Computed values

crystal	symmetry	system	theory	result
InB₃N₄	P4̄3m	+1% biaxial strain parallel to (111)	PBEsol on HSE06 bands + spin-orbit coupling	orientation-averaged electron mobility at 300 K 65.42 cm²/(V s); average electron mobility in the strained plane at 300 K 62.80 cm²/(V s); cross-plane electron mobility (normal to the strained plane, 300 K) 70.67 cm²/(V s)
Cd2SSe	P3m1	-	PBEsol on HSE06 bands + spin-orbit coupling	orientation-averaged electron mobility at 300 K 506.7 cm²/(V s); electron mobility in the ab plane at 300 K 513.8 cm²/(V s); c-axis component of the electron mobility tensor at 300 K 492.6 cm²/(V s); directionally averaged hole mobility at 300 K 44.47 cm²/(V s); μh (⊥ c, 300 K) 58.69 cm²/(V s); hole drift mobility μp (∥ c, T = 300 K) 16.03 cm²/(V s)